Computed values

Na$_{2}$(H$_{2}$SeO$_{3}$)(SeO$_{4}$)·H$_{2}$O (Cmc2$_{1}$) by r2SCAN meta-GGA -> unit cell volume 729.6 Å³, number of formula units Z 4
ordered CdSe$_{0.5}$S$_{0.5}$ (P$\bar{4}$m2) by r2SCAN+rVV10 -> volume of the conventional unit cell 107.4 Å³, number of atoms in the cell 4, volume per atom 26.84 Å³
cubic SrF$_{2}$ by GGA-PBEsol -> unit cell volume 191.5 Å³, number of atoms in the cell 12
B2 Ho1 Ir2 (Fddd) by GGA-PBE -> unit cell volume 585.6 Å³, number of formula units Z 8, volume per atom 14.64 Å³